DFT results

ordered LiIn0.75Ga0.25 (space group #123) / PET-OMat-S (machine-learned potential) (remark: doubtful: it relaxed to a cell whose proportions differ from the given one's by over 8%) / lowest optical phonon frequency at Γ (imaginary shown as negative) 53.67 cm⁻¹
Ni4Ti (space group #87) / HSE06 / lowest optical phonon frequency at Γ (imaginary shown as negative) 155.7 cm⁻¹
Lu2CN2O2 (space group P63/mmc) / PBEsol / lowest optical phonon frequency at Γ (imaginary shown as negative) 16.25 cm⁻¹ / ⟨ε∞⟩ 4.248 / κl,avg (300 K) 6.021 W/(m K) / 300 K lattice thermal conductivity (LTC) transverse to the c axis 7.165 W/(m K) / lattice thermal conductivity parallel to c (300 K) 3.732 W/(m K) / isotopically pure lattice thermal conductivity κ_pure at 300 K, averaged over x, y and z 6.022 W/(m K)
TiS2 (space group P42/mnm), at 2 GPa / r2SCAN / lowest optical phonon frequency at Γ (imaginary shown as negative) 38.61 cm⁻¹
SnCsSbBr6 (space group #149) / r2SCAN / lowest optical phonon frequency at Γ (imaginary shown as negative) -43.09 cm⁻¹ / ⟨ε∞⟩ 3.509 / isotropically averaged refractive index n(λ → ∞) 1.873
V3NbC4 (space group #221) / GFN1-xTB (tight binding) / lowest optical phonon frequency at Γ (imaginary shown as negative) 171.6 cm⁻¹
ScCsS2 (space group #194), -4.5% [1-100] uniaxial strain, lateral dimensions fixed / HSE06 / lowest optical phonon frequency at Γ (imaginary shown as negative) 49.43 cm⁻¹
MoKCsBr6 (space group #216) / PBEsol / lowest optical phonon frequency at Γ (imaginary shown as negative) 19.07 cm⁻¹
Cd3Pt2Sr (space group #191) / SevenNet-l3i5 (machine-learned potential) / lowest optical phonon frequency at Γ (imaginary shown as negative) 26.29 cm⁻¹
Cd2CaCs2Te4 (space group #12) / r²SCAN+D3(BJ)-ATM / lowest optical phonon frequency at Γ (imaginary shown as negative) 41.43 cm⁻¹ / ⟨ε∞⟩ 5.380 / isotropically averaged refractive index n(λ → ∞) 2.320
ordered Mg0.2Zn0.8Se0.4Te0.6 (space group #160), at the lattice parameters of MgCd4Se2Te3 / PET-OMat-S (machine-learned potential) / lowest optical phonon frequency at Γ (imaginary shown as negative) 29.04 cm⁻¹
CuNiTe (space group #216), at a pressure of 15 GPa / LDA / lowest optical phonon frequency at Γ (imaginary shown as negative) 167.8 cm⁻¹
pyrite-type SiN2, under uniaxial strain of +1.5% in the [110] direction / PBEsol / lowest optical phonon frequency at Γ (imaginary shown as negative) 395.6 cm⁻¹ / ⟨ε∞⟩ 5.623 / isotropically averaged refractive index n(λ → ∞) 2.371
fluorite-type CrO2 (space group Fm-3m) / LDA / lowest optical phonon frequency at Γ (imaginary shown as negative) 406.3 cm⁻¹
CS2 (space group #64), at a pressure of 3 GPa / rev-vdW-DF2 / lowest optical phonon frequency at Γ (imaginary shown as negative) 68.63 cm⁻¹
SbO2At (space group #63) / r²SCAN+D3(BJ) / lowest optical phonon frequency at Γ (imaginary shown as negative) -31.50 cm⁻¹
AgFeBa2O6 (space group #225) / CHGNet 0.3.0 (machine-learned potential) (remark: not the ground state) / lowest optical phonon frequency at Γ (imaginary shown as negative) -77.22 cm⁻¹
Co2NbMoSi4 (space group #115) / SevenNet-0 (machine-learned potential) / lowest optical phonon frequency at Γ (imaginary shown as negative) -94.47 cm⁻¹
rhombohedral Bi2Te3 (space group #166), under uniaxial strain of -3.6% in the [1-100] direction / HSE06+D3 / lowest optical phonon frequency at Γ (imaginary shown as negative) 37.96 cm⁻¹
α-Sr2VO4 (space group I4/mmm), +1% biaxial strain in the (001) plane / r2SCAN / lowest optical phonon frequency at Γ (imaginary shown as negative) 122.8 cm⁻¹
ordered RuAl0.75In2.25 (space group #1) / r2SCAN / lowest optical phonon frequency at Γ (imaginary shown as negative) 46.36 cm⁻¹
AlSbAs2 (space group #8) / PBEsol / lowest optical phonon frequency at Γ (imaginary shown as negative) 74.04 cm⁻¹
InSrAs (space group #156) / PBEsol / lowest optical phonon frequency at Γ (imaginary shown as negative) 104.6 cm⁻¹
RbBrF6 (space group #166) / r2SCAN / lowest optical phonon frequency at Γ (imaginary shown as negative) -39.48 cm⁻¹ / ⟨ε∞⟩ 2.341 / isotropically averaged refractive index n(λ → ∞) 1.530 / birefringence (ne − no) 0.032
tetragonal MoBaO4 / r2SCAN / lowest optical phonon frequency at Γ (imaginary shown as negative) 77.14 cm⁻¹ / κl,avg (300 K) 2.599 W/(m K) / 300 K lattice thermal conductivity (LTC) transverse to the c axis 2.770 W/(m K) / lattice thermal conductivity parallel to c (300 K) 2.256 W/(m K) / isotopically pure lattice thermal conductivity κ_pure at 300 K, averaged over x, y and z 2.618 W/(m K)
β-cristobalite SiO2 (space group #122), under uniaxial strain of +1% in the [100] direction / r2SCAN / lowest optical phonon frequency at Γ (imaginary shown as negative) 129.3 cm⁻¹
InLiC (space group #216) / PET-OMat-S+D3(BJ) (machine-learned potential) / lowest optical phonon frequency at Γ (imaginary shown as negative) 377.0 cm⁻¹
ZnCd5SSe5 (space group #146), (0001)-plane biaxial strain: -1% / HSE12s / lowest optical phonon frequency at Γ (imaginary shown as negative) 39.79 cm⁻¹
Ni2HfP2 (space group #139) / PBEsol / lowest optical phonon frequency at Γ (imaginary shown as negative) 125.8 cm⁻¹
Ge3S2Se (space group Immm) / r2SCAN / lowest optical phonon frequency at Γ (imaginary shown as negative) -141.6 cm⁻¹
Ti4N3 (space group #65), under uniaxial strain of -2.25% in the [010] direction / PBEsol / lowest optical phonon frequency at Γ (imaginary shown as negative) 225.7 cm⁻¹
Ta3WC4 (space group #38) / r2SCAN / lowest optical phonon frequency at Γ (imaginary shown as negative) 91.87 cm⁻¹